Simulation summary

Within MACE-MPA-0 (machine-learned potential), AgSn2Sb (R-3m) (-1% biaxial strain in the (0001) plane) is found to have an energy relative to the unstrained cell of 0.395 meV/atom and a mean in-plane stress, positive in tension of -0.231 GPa.
Within GFN1-xTB (tight binding), trigonal GaAl5PAs5 (No. 156) (+2.4% biaxial strain in the (0001) plane) is found to have an energy relative to the unstrained cell of 10.54 meV/atom and a mean in-plane stress, positive in tension of 3.050 GPa.